Simulation summary

formula; functional; Debye temperature [K]; experimental value
chalcopyrite copper indium ditelluride; HSE06+D3; 204; Debye temperature = 195 K (chalcopyrite, calorimetric, 0 K value, low-temperature specific heat)
orthorhombic elemental iodine; r2SCANh; 102; Debye temperature = 106 K (calorimetric, fitted to heat capacity curve)